Simulation summary

Q: What does r2SCAN+rVV10 give for C13H20BNO2 (No. 2)?
A: The distance to the next valence band is 0.01 eV.

Task: estimate the r2SCAN+rVV10 result for Nb3SBr7 (No. 156).
Answer: rms displacement along one axis at 0 K (Nb) 0.036 Å, rms displacement along one axis at 0 K (S) 0.047 Å and rms displacement along one axis at 0 K (Br) 0.044 Å

Q: What does r2SCAN meta-GGA give for YGaMoO6 (Pna21)?
A: The density is 5.69 g/cm³, the energy above competing phases is 30 meV/atom and the cohesive energy is 5.94 eV/atom.

Q: What does BLYP give for Mg5In (No. 38)?
A: The formation energy is -0.03 eV per atom.

Task: estimate the r2SCAN with HSE06 band edges result for a V(Mg) center in Cu2MgTiS4 (No. 121) (optimal growth conditions for forming the defect) (remark: further charges may be stable).
Answer: formation energy with Fermi level at valence band top (charge 0) 1.97 eV, formation energy with Fermi level at valence band top (charge -1) 2.35 eV and formation energy with Fermi level at valence band top (charge -2) 2.71 eV

Task: estimate the r2SCAN+rVV10 and r2SCAN result for dipotassium disulfide (No. 189).
Answer: electron Frohlich coupling 2.69, electron polaron binding 72 meV, electron polaron mass 1.1 m_e, hole Frohlich coupling 4.67, hole polaron binding 128 meV and mean longitudinal polar phonon 25 meV

Q: What does r2SCAN+rVV10 give for KZnSbSe3 (No. 11)?
A: The energy above hull is 34 meV/atom, the cohesive energy is 3.04 eV/atom, the density is 4.41 g/cm³ and the formation energy with spin-orbit coupling is -0.780 eV/atom.

Task: estimate the HSE06+D3 result for S (Cmme) (at 8 GPa).
Answer: lowest optical phonon at the zone centre (negative if imaginary) 113.1 cm⁻¹

Q: What does GAM give for Sc2ZnAl3 (No. 25)?
A: The volume is 17.5 Å³ per atom.

Task: estimate the r2SCAN meta-GGA result for La2Al2Ge3 (No. 12).
Answer: unscreened plasma energy of free electrons 2.41 eV, least unscreened plasma energy over polarisations 2.03 eV, lowest plasmon 14.00 eV, sunlight absorbed by an opaque piece 52 %, daylight through a 10 nm film 25 % and width of hyperbolic range 0.00 eV

Task: estimate the r2SCAN meta-GGA result for ScZr2Ni2 (No. 12) (remark: metallic, and in good metals electrons carry most of the heat).
Answer: bulk over shear modulus 3.27, longitudinal sound speed 4.94 km/s, transverse sound speed 2.30 km/s, mean sound speed 2.59 km/s, Debye temperature 294 K and minimum lattice thermal conductivity 0.77 W/(m K)

Q: What does HSE06 hybrid DFT give for cobalt trichloride (No. 148)?
A: The calculated smallest direct gap is 3.437 eV.

Q: What does r2SCAN meta-GGA give for LaYMgGa (No. 216)?
A: The elastic constant (C11) is 71.6 GPa, the elastic constant (C12) is 38.9 GPa and the elastic constant (C44) is 48.3 GPa.

Q: What does r2SCAN meta-GGA give for Bi2Mg4O9 (No. 165)?
A: The bulk modulus is 141 GPa.

Task: estimate the G₀W₀@r2SCAN (with r2SCAN's spin-orbit coupling added) result for Ba3Mo2O9 (R-3m).
Answer: calculated least direct gap by G0W0 with spin-orbit coupling 3.62 eV and calculated excess of the least direct gap over the band gap by G0W0 with spin-orbit coupling 0.00 eV

Q: What does r2SCAN+rVV10 give for BiITe on In2Se3-oct?
A: The binding energy is 12.4 meV/Å², the spacing is 3.54 Å and the interface dipole is -0.154 eV.

Q: What does HSE06 hybrid DFT give for the H(i)–Ga(Sn) center in alpha-stannous oxide (No. 129)?
A: The net spin moment (charge 0) is 0 μB.

Q: What does r2SCAN+rVV10 give for the (100) facet of OsAsSe (No. 14)?
A: The surface energy is 1.21 J/m².

Q: What does r2SCAN+U give for MgNiTiO(PO4)2 (No. 62)?
A: The hole mass (along b) is 2.2 m_e, the hole mass (along a) is 19 m_e and the hole mass (along c) is 28 m_e.

Task: estimate the GGA-PBEsol result for lithium aluminum ditelluride (No. 140) (remark: doubtful).
Answer: hole mass (harmonic mean over directions) 0.404 m_e

Task: estimate the r2SCAN meta-GGA result for Sc5MgGa3 (No. 193).
Answer: log moment slope with log volume 0.49 and hydrostatic bulk modulus 74.6 GPa

Task: estimate the r2SCAN+rVV10 shifted to the HSE06 gap result for Rb2BeHfSe4 (No. 70).
Answer: refractive index at long wavelengths 2.10, electronic permittivity 4.40, refractive index at 589 nm 2.20, birefringence at long wavelengths 0.154, birefringence at 589 nm 0.192 and Abbe number 15

Task: estimate the HSE06 hybrid DFT result for ZrCr2SiC4 (No. 156).
Answer: volume 11.4 Å³ per atom

Q: What does r2SCAN meta-GGA give for ditantalum silicide (No. 140) (+2.4% strain applied along the [100] axis)?
A: The volume is 16.2 Å³ per atom.